DFT results

formula, system, theory, remark, formation energy for q = 0 [eV], formation energy for q = -1 [eV], formation energy for q = -2 [eV]
amorphous Si3N4, "Eu on Si's site, mean over sites, Fermi level at the valence band's top, against distorted bcc Eu and Si", r2SCAN, the same calculation in HSE06 failed its lab check in oxides; a learned potential made the glass, 2.67, 2.92, 5.09